DFT results

* MgCd2S2Se in P3m1, #156: SevenNet-0 (machine-learned potential) conventional cell volume (Z = 1) 158.3 Å³